{"compound": "WCoNi2", "space_group": "Pmmn", "method": "r2SCAN meta-GGA", "net moment per formula unit [μB]": 0.00}
{"compound": "CdTlAs", "space_group": "Pnma", "method": "r2SCAN meta-GGA", "magnetic moment [μB/formula unit]": 0.00}
{"compound": "Mg₄HgS₅", "space_group": "Cmc2₁, orthorhombic", "method": "HSE06 hybrid DFT", "magnetic moment [μB/formula unit]": 0.00}
{"compound": "HoAgSe₂", "space_group": "R3̄m, rhombohedral", "method": "r2SCAN meta-GGA", "remark": "4f moments left out", "net magnetic moment [μB per formula unit]": 0.00}
{"compound": "tavorite-type Fe(SO4)(OH)", "space_group": "C2/c", "method": "r²SCAN+U", "magnetic moment [μB/formula unit]": 0.00}
{"compound": "KBaBi", "space_group": "P63/mmc", "method": "r²SCAN+rVV10", "magnetic moment [μB/formula unit]": 0.00}
{"compound": "BaLaInTe3", "space_group": "C2/m", "method": "HSE06 hybrid DFT", "net moment [μB/formula unit]": 0.00}
{"compound": "Mo₂VS₄Se₂", "space_group": "P3m1, trigonal", "method": "rMGGAC", "magnetic moment per formula unit [μB]": 1.00}
{"compound": "Cs₂LaInF₆", "space_group": "Fm3̄m, cubic", "method": "DFT (PBE)", "magnetic moment per formula unit [μB]": 0.00}
{"compound": "Zn₂In₃Sn", "space_group": "P4̄m2, tetragonal", "method": "r2SCAN meta-GGA", "total magnetic moment per formula unit [μB]": 0.00}
{"compound": "matlockite-type BiOCl", "method": "HSE06+D3", "net magnetic moment [μB/formula unit]": 0.00}
{"compound": "YLu₃V₄O₁₆", "space_group": "C222, orthorhombic", "method": "PBE+U", "total magnetic moment [μB per formula unit]": 0.00}
{"compound": "CaRu₂B₂C", "space_group": "I4/mmm, tetragonal", "method": "r2SCAN meta-GGA", "net moment per formula unit [μB]": 2.21}
{"compound": "BiCr₃S₆", "space_group": "C2/m, monoclinic", "method": "r²SCAN+rVV10", "total magnetic moment [μB/formula unit]": 9.0}
{"compound": "Fe₂MnGa", "space_group": "Fm3̄m, cubic", "method": "MS2", "magnetic moment [μB per formula unit]": 2.05}
{"compound": "NaBiTe₂", "space_group": "I4₁/amd, tetragonal", "method": "r²SCAN+rVV10", "magnetic moment [μB per formula unit]": 0.00}